According to MACE-MPA-0 (machine-learned potential), Ta2W2CN (P2/m) has a volume of the unit cell (6 atoms) of 77.53 Å³ and a volume per atom of 12.92 Å³. At the r²SCAN+U level, dysprosium ferrite orthoferrite shows a volume of the unit cell (Z = 4) of 224.8 Å³ and a volume per atom of 11.24 Å³. At the HSE06 level, Cs2SrMgBi2 (P-4m2) shows a volume of the unit cell (Z = 1) of 266.8 Å³. According to r²SCAN, KBa5Hf4OsReO18 (P2/m) has a volume of the unit cell of 417.6 Å³, a number of atoms in the cell of 30 and a volume per atom of 13.92 Å³. At the r²SCAN level, Mg3Ag7In2 (I4/mmm) shows a volume of the unit cell (24 atoms) of 439.9 Å³. According to RPBE, wurtzite BP (P63mc) has a volume of the unit cell of 48.27 Å³ and a number of formula units Z of 2. According to r²SCAN+rVV10, MgBe3Te4 (P-43m) has a volume of the unit cell (Z = 1) of 201.1 Å³. At the PET-OMat-S (machine-learned potential) level, Sc3Ir2Sn (P4/mmm) shows a volume of the unit cell of 114.9 Å³ and a number of formula units Z of 1. According to r²SCAN, Sc3Ru2Pt (Cmmm) has a volume of the unit cell of 199.5 Å³ and a number of formula units Z of 2. At the MACE-MPA-0 (machine-learned potential) level, GdGaO3 (gadolinium orthogallate) (R3c) shows a volume of the unit cell (hexagonal axes) of 349.6 Å³, a number of formula units Z of 6 and a volume per atom of 11.65 Å³. At the r²SCAN level, MgSiN2 (R-3m) shows a volume of the unit cell (hexagonal axes) of 100.7 Å³ and a number of formula units Z of 3. According to PBEsol, InBAl2Sb3P (Amm2) has a volume of the unit cell (32 atoms) of 795.5 Å³.